Crystal  Space group  Case  Functional  Remark  Result
K3AlF6  Fm-3m  -  DFT-r2SCAN  -  modulus of elasticity in shear 13.8 GPa; modulus of elasticity 37.7 GPa; Poisson ratio 0.36; density ρ 2.75 g/cm³; bulk modulus of elasticity 46.2 GPa; universal anisotropy index A^U 9.4
CaMnCoC$_2$  I-4m2  -  DFT-r2SCAN  -  logarithmic derivative of the magnetic moment with respect to volume 1.80; bulk modulus of elasticity 116 GPa
Rb2LiGaF6  R-3m  -  DFT-r2SCAN  -  mean Bader charge on rubidium atoms 0.91 e; mean Bader charge on lithium atoms 0.92 e; mean Bader charge on gallium atoms 2.17 e; mean Bader charge on fluorine atoms -0.82 e
BaSrCl$_4$  R-3m  -  r²SCAN+rVV10  -  E$_{form}$ -3.0 eV atom⁻¹
Sc2BiTe  R3m  -  r²SCAN+rVV10  -  ε$_2$^inter(3 eV) 12; ε$_2$^inter(5 eV) 8.3
La3MoN5  I4/mcm  -  DFT-r2SCAN  -  second-order elastic constant C$_{11}$ 207 GPa; second-order elastic constant C$_{12}$ 65.7 GPa; second-order elastic constant C$_{13}$ 94.9 GPa; second-order elastic constant C$_{33}$ 242 GPa; second-order elastic constant C$_{44}$ 75.7 GPa; second-order elastic constant C$_{66}$ 51.4 GPa
MgIn$_2$VO$_6$  P1  at 600 K  r²SCAN+U  -  frequency at 50% cumulative lattice thermal conductivity for 100 nm grains 74 cm-1; frequency at 90% cumulative lattice thermal conductivity for 100 nm grains 213 cm-1
TiAlSi  Cmcm  -  DFT-r2SCAN  -  product of resistivity and electron mean free path along the least favourable axis 27.9 ×10⁻¹⁶ Ω m²
C$_6$H$_{16}$Br$_4$N$_2$Pb  P2$_1$/c  -  r²SCAN+rVV10  -  modulus of elasticity in shear 3.7 GPa; modulus of elasticity 10.3 GPa; Poisson ratio 0.38; density ρ 2.83 g/cm³; bulk modulus of elasticity 14.1 GPa; universal anisotropy index A^U 3.3
Fe3Pt  Cmcm  -  DFT-r2SCAN  -  product of resistivity and electron mean free path along the least favourable axis 11.1 ×10⁻¹⁶ Ω m²; current spin polarization 68 %
MAX-phase Ti$_2$AlN(0001) on a trigonal HfSe$_2$(0001) substrate  -  -  r²SCAN+rVV10  this method failed a lab check: work of separation  work of interfacial separation 1.93 J m⁻²
InNbF$_6$  Fm-3m  -  DFT-PBEsol  -  min. optical phonon freq. at Γ (imag. as negative) -30.55 cm-1; average ε$_∞$ 2.193; n$_{avg}$ (long-wavelength limit, mean over directions) 1.481; extraordinary minus ordinary refractive index 0.000